inverse spinel magnesium orthotitanate (Imma, no. 74), +1.5% (001) biaxial strain by rigid-ion Morse (force field) -> strain energy E_s 2.896 meV/atom, average in-plane stress (σ_xx + σ_yy)/2 (tensile > 0) 2.764 GPa
ScNiAl2 (Cmcm, no. 63) by r2SCAN -> bulk resistivity at room temperature 17.0 μΩ-cm
cubic perovskite CsYbF3, p-type conduction by HSE06 with spin–orbit coupling (remark: The holes are so heavy that they may hop rather than move in bands, which the calculation assumes) -> Seebeck coefficient at 900 K and a carrier concentration of 1e+18 cm⁻³ -599 μV K⁻¹, Seebeck coefficient at 900 K and a carrier concentration of 1e+20 cm⁻³ 530 μV K⁻¹, Seebeck coefficient at 900 K and a carrier concentration of 1e+21 cm⁻³ 335 μV K⁻¹
pseudocubic cadmium indium selenide, calculated at 300 K by r2SCAN+rVV10 -> lattice contribution to the thermal conductivity parallel to a 4.8 W m⁻¹ K⁻¹, lattice thermal conductivity along the b axis 4.8 W m⁻¹ K⁻¹, lattice thermal conductivity κ_l in the c direction 3.2 W m⁻¹ K⁻¹
GdAl (Cmcm), (001) surface, ending in half a plane of Al over Gd2Al by r2SCAN -> WF 3.72 eV
Hf3O3N2 (Cmcm, no. 63) by HSE06 -> calculated E_gap 4.57 eV
Ti3In (Pm-3n, no. 223), neutral V_In, supercell of 32 atoms, under titanium-rich conditions by r2SCAN -> defect formation energy 3.12 eV
wolframite InTaO4 (P2/c), In vacancy by r2SCAN with HSE06 band edges (remark: further charges may be stable) -> (2+/+) defect level above the top of the valence band 1.28 eV, (2+/+) defect level below the bottom of the conduction band 4.02 eV, (+/3−) defect level above the top of the valence band 1.54 eV, (+/3−) defect level below the bottom of the conduction band 3.76 eV
L12 trinickel silicide by PBEsol -> lowest principal resistivity ρ_min at 300 K (phonon scattering only) 35.72 μΩ-cm, maximum-to-minimum directional resistivity ratio 1.00, phonon-limited electrical resistivity at 77 K from the Ziman formula 4.91 μΩ-cm, temperature coefficient of resistivity (TCR) due to electron-phonon scattering at 300 K 0.377 % per K, Drude relaxation time at 300 K 41.3 fs, plasma frequency (PBEsol) 1.82 eV
mercury indium selenide (I-4, no. 82) by r2SCAN+rVV10 -> effective mass of electrons 0.12 m0
Fe2Ni5Cu (I4/mmm, no. 139) by r2SCAN -> Fe 3d PDOS at E_F (states/eV/Fe atom) 0.39, Ni 3d PDOS at E_F (states/eV/Ni atom) 0.40, Cu 3d PDOS at E_F (states/eV/Cu atom) 0.16
P4/mmm NbRu(101) on P6/mmm NbB2(10-11) by r2SCAN+rVV10 -> ideal work of separation 4.14 J m⁻², shortest distance across the interface 2.18 Å, contact potential across the interface 0.192 eV
La3VO5(OH)3 (P21/m, no. 11) by HSE06 -> highest V on-site moment magnitude within atom-centered spheres 0.72 μB
Li8N2Te (I41md), P substituting for N, 1 in 8 by SevenNet-0 (machine-learned potential) -> substitution energy -0.03 eV
BaSiN2 (010) on BaF2 (110) by r2SCAN+rVV10 -> ideal work of separation 0.75 J m⁻², shortest distance across the interface 2.67 Å, interface dipole (ID) -0.39 eV
behierite (tantalum borate), temperature: 300 by Boltzmann equation in r2SCAN -> directionally averaged lattice thermal conductivity κ_L at 300 K from the r2SCAN phonon BTE 46.14 W m⁻¹ K⁻¹, lowest directional κ_L at 300 K (r2SCAN, phonon BTE) 43.16 W m⁻¹ K⁻¹, highest-to-lowest directional ratio of lattice thermal conductivity κ_l at 300 K obtained by solving the BTE with r2SCAN force constants 1.21, r2SCAN BTE mode-averaged phonon linewidth normalized by frequency at 300 K 0.65 %, proportion of κ_L due to wave-like phonon tunnelling at 300 K (Boltzmann equation, r2SCAN) 0.99 %
Rb2NiBr5 (I4mm, no. 107) by r2SCAN+U+rVV10 -> hydrostatic pressure coefficient of the energy gap -18.4 meV/GPa, calculated volumetric deformation potential of the energy gap 0.31 eV, calculated dE_g^dir/d ln V 0.20 eV, relative change in magnetic moment per unit volumetric strain, (dM/M)/(dV/V) 0.32, bulk modulus (K) 16.8 GPa
YAgCr2O8 (I-4, no. 82) by r2SCAN with spin–orbit coupling (remark: The undoped crystal's own electrons and holes change the coefficient by 10 μV/K or more up to 10¹⁸ per cm³ at 900 K, and the second set's often at heavier doping and lower temperature too. Those values hang on the gap, and on giving electrons and holes the same relaxation time. r2SCAN usually makes a gap too narrow. HSE06 gives these bands a gap of 2.37 eV; The holes are so heavy that they may hop rather than move in bands, which the calculation assumes) -> undoped thermopower at 900 K with ∇T along a -596 μV K⁻¹, intrinsic Seebeck coefficient along the c axis at 900 K -698 μV K⁻¹
MgSc3N (Pm-3m, no. 221) by r2SCAN -> lowest zone-center optical phonon frequency (negative if imaginary) 195.3 cm⁻¹
NiPd3S4 (P42/m, no. 84), calculated at 600 K by r2SCAN -> 100 × F_cubic/F_harmonic at classical thermal displacements 21, four-phonon percentage of the total scattering rate of heat-carrying phonons 19, Wigner coherence term as a percentage of total κ_L 2
FeTiTe (F-43m, no. 216), (110) slab, non-spin-polarized by r2SCAN -> γ_surf 1.63 J m⁻²
Al2SeS2 (I41md, no. 109), calculated at 300 K by r2SCAN+rVV10 -> median free path of the heat carriers 91 nm, thermal-conductivity-weighted median phonon group velocity 2.4 km s⁻¹, median lifetime of heat-carrying phonons 31 ps
Th2CP (R-3m, no. 166) by r2SCAN -> average QTAIM charge of Th 1.96 e, average QTAIM charge of C -2.15 e, average QTAIM charge of P -1.77 e
FeIn2Te3Se (P1, no. 1) by r2SCAN+rVV10 -> MFA critical temperature T_c 39 K, Weiss temperature θ_W -74 K, spin-wave bandwidth 7.3 meV, speed of the fastest magnons 6.2 km s⁻¹